Calculated properties

DFT-PBE run on ScIn3Al2N6 (space group Cm, No. 8) finished: cell volume V (Z = 2) = 337.3 Å³